First-principles data

RPA+ on HSE06's orbitals gives diffusion of interstitial lithium in rhombohedral AlLaO3 (q=+1) (remark: this method missed its lab check) a migration barrier (in all three dimensions) of 0.65 eV.
r2SCAN meta-GGA predicts that monoclinic Nb2LaO6 (C2/m) has an elastic constant (C44) of 61.0 GPa, an elastic constant (C55) of 64.5 GPa, an elastic constant (C66) of 45.2 GPa, an elastic constant (C15) of 28.2 GPa, an elastic constant (C25) of 16.7 GPa and an elastic constant (C35) of -10.9 GPa.
r2SCAN+rVV10 shifted to the HSE06 gap predicts that monoclinic Tl2TeI6 (P21/c) has a refractive index at 589 nm (along b) of 3.43, a refractive index at 589 nm (nearly perpendicular to the bc plane) of 3.46 and a refractive index at 589 nm (at 9° from c) of 3.57.
r2SCAN+U+rVV10 predicts that monoclinic VMgBr4 (P2/m) has a volume of 26 Å³/atom.
PBE0 predicts that a fluorine–aluminum defect pair (F_i–Al_Ga) in monoclinic ZnGaInO4 (P2/m) (an ordered alloy) (remark: Al_Ga–F_i(+1) can rearrange into a lower defect; Al_Ga–F_i can rearrange into a lower defect) has a transition level above valence band (+2/+1) of 0.43 eV and a transition level above valence band (+1/0) of 0.79 eV.
r2SCAN with HSE06 band edges predicts that nickel replacing zinc (Ni_Zn) in orthorhombic ZnHgS2 (Pmn21) (remark: further charges may be stable) has a zero phonon line (electron capture at charge +1) of 1.31 eV, a relaxation energy (electron capture at charge +1) of 0.26 eV, a mean phonon energy (electron capture at charge +1) of 27 meV, a lower bound on the Huang Rhys factor (electron capture at charge +1) of 9.3, a classical barrier to nonradiative capture (electron capture at charge +1) of 1.09 eV and an emission peak if radiative (electron capture at charge +1) of 1.06 eV.
r2SCAN + SOC predicts that marcasite-type CoTe2 has a spin magnetisation of 0.17 T.
r2SCAN+rVV10 predicts that Ba2YInSe5 (Cmc21) has a highest phonon frequency of 251 cm-1, a mean phonon frequency of 121 cm-1, a Debye temperature of the mean phonon frequency of 231 K, a widest phonon gap of 11 cm-1, a zero point energy of 22.4 meV/atom and an isochoric specific heat at 298 K of 0.249 J/(g K).
HSE06 hybrid DFT predicts that NaAlI4 (Pnma) has a theoretical band gap of 4.5 eV.
r2SCAN meta-GGA gives orthorhombic Pd3ZrSi3 (Cmcm) an elastic constant (C44) of 58.6 GPa, an elastic constant (C55) of 85.2 GPa and an elastic constant (C66) of 86.5 GPa.
rev-vdW-DF2 predicts that triclinic Sn2NbHfS4Se4 (P-1) (remark: doubtful: it includes the strain energy of another functional's geometry) has an energy of mixing from HfSnS2Se2 and NbSnS2Se2 in the C2/m structure of -0.040 meV/atom.
r2SCAN+rVV10 gives monoclinic BiPbCsS3 (P21/m) a nearest neighbours (Pb–S) of 2.69 Å, a nearest neighbours (Bi–S) of 2.78 Å and a nearest neighbours (Cs–S) of 3.41 Å.